Calculated properties

Within hybrid DFT (HSE06), BaIr2Sb2 (I4/mmm) is found to have a cell volume V (10 atoms) of 246.2 Å³.
Within r²SCAN+U, Mg2MnVO4 (P2/m) is found to have a volume of the conventional unit cell of 79.12 Å³, a number of atoms in the cell of 8 and a volume per atom of 9.890 Å³.
Within DFT (PBEsol), titanium mononitride (TiN) is found to have a unit-cell volume of 74.40 Å³, a number of atoms in the cell of 8 and a volume per atom of 9.300 Å³.
Within DFT (PBEsol), sodium dititanate (Na2Ti2O5) (C2/m) is found to have a conventional cell volume (Z = 2) of 243.0 Å³ and a volume per atom of 13.50 Å³.